Formula  Theory  Depth of the hole polaron level [eV]  Self-trapped hole (STH) binding energy [eV]
ZnAl₂O₄ spinel  DFT (r2SCAN)  1.00  0.225